compound, space group, system, method, remark, result
CuRhO2, P63/mmc, conduction electrons, HSE06 + SOC, -, highest power factor over relaxation time (300 K) 20 ×10¹⁰ W/(m K² s); highest power factor over relaxation time (600 K) 59 ×10¹⁰ W/(m K² s); highest power factor over relaxation time (900 K) 99 ×10¹⁰ W/(m K² s)
glassy Zr2Al2O7, -, "cobalt substitutional on aluminum (CoAl), mean over sites", HSE, this method missed its lab check; a learned potential made the glass, vertical level above valence band (charge -2 to -1) 3.31 eV; vertical level below conduction band (charge -2 to -1) 1.99 eV